Computed values

* Fe0.73Zr0.13Si0.14 amorphous alloy: r²SCAN (remark: a learned potential made the glass) vibrational specific heat (harmonic, T = 500 K) 0.426 J/g·K, vibrational specific heat (harmonic, T = 600 K) 0.431 J/g·K
* amorphous Ba45Zn32Si23 oxide: r2SCAN+rVV10 (remark: a learned potential made the glass) vibrational specific heat (harmonic, T = 100 K) 0.212 J/g·K, vibrational specific heat (harmonic, T = 150 K) 0.282 J/g·K, vibrational specific heat (harmonic, T = 200 K) 0.332 J/g·K, vibrational specific heat (harmonic, T = 250 K) 0.369 J/g·K, vibrational specific heat (harmonic, T = 300 K) 0.397 J/g·K, vibrational specific heat (harmonic, T = 400 K) 0.434 J/g·K